Computed values

Calculations on TiRu2MoN4 (P-3m1) with SevenNet-0 (machine-learned potential) yield a conventional cell volume of 86.31 Å³ and a number of atoms in the cell of 8.

With DFT-r2SCAN, we obtain for CeMgTeO6 (P-31c) a unit cell volume of 226.8 Å³, a number of formula units Z of 2 and a volume per atom of 12.60 Å³.

Calculations on Cs1 Pd5 Te2 Tl1 (P4/mmm) with r2SCAN+rVV10 yield a unit-cell volume (9 atoms) of 207.4 Å³.

With DFT-PBE, we obtain for anti-Ruddlesden-Popper Sr4Sb2O (I4/mmm) a conventional cell volume of 435.8 Å³ and a number of atoms in the cell of 14.

With RPBE, we obtain for Li1 Na1 S2 (P63/mmc) a volume of the unit cell of 168.1 Å³ and a number of formula units Z of 2.

With DFT-PBE, we obtain for F1 Hf1 N1 (P-1) a cell volume V (12 atoms) of 165.9 Å³.

With DFT-r2SCAN, we obtain for Ag1 Cd2 Ga1 Se4 (Fmm2) a conventional cell volume of 859.6 Å³ and a number of atoms in the cell of 32.

Calculations on ordered Mg0.5Zn0.5O (Cmmm) with rigid-ion Morse (force field) yield a unit cell volume (16 atoms) of 198.1 Å³.

With PET-OMat-S (machine-learned potential), we obtain for Al2 Ga1 Ge1 La2 (P-6m2) a volume of the unit cell (6 atoms) of 144.7 Å³ and a volume per atom of 24.11 Å³.

With PET-MAD-S 1.6 (machine-learned potential), we obtain for AlCu (P-6m2) a unit cell volume (2 atoms) of 26.62 Å³.

With DFT-PBEsol, we obtain for In2 Mn1 Sc3 (P4/mmm) a unit cell volume (Z = 1) of 116.6 Å³ and a volume per atom of 19.44 Å³.

Calculations on Ca1 La2 Te3 (P-3m1) with r2SCAN+rVV10 yield a cell volume of 199.0 Å³, a number of atoms in the cell of 6 and a volume per atom of 33.17 Å³.

With DFT-PBE, we obtain for GaB3Sb4 (Pmm2) a unit cell volume (Z = 1) of 167.1 Å³.

With DFT-r2SCAN, we obtain for Ag4 Ge1 Hg2 S2 Si1 Te6 (Cm) a conventional cell volume (32 atoms) of 946.6 Å³.

With DFT-r2SCAN, we obtain for Ca1 Gd1 Hg2 (Fm-3m) a volume of the conventional unit cell of 417.0 Å³, a number of atoms in the cell of 16 and a volume per atom of 26.06 Å³.

With DFT-r2SCAN, we obtain for Al4 Ge2 La1 Pt1 (R-3m) a unit cell volume (hexagonal axes, Z = 3) of 491.2 Å³.